ZnCuRhMg (Pmmm); SevenNet-l3i5 (machine-learned potential); V/N 14.4 Å³ per atom
Ba7Hf4O17 (C2/c); r2SCAN+rVV10; V/N 15.3 Å³ per atom
V2Se9 (C2/c); r2SCAN+rVV10; V/N 24.6 Å³ per atom
CuBO3 (Pnma); r2SCAN+U; V/N 12.7 Å³ per atom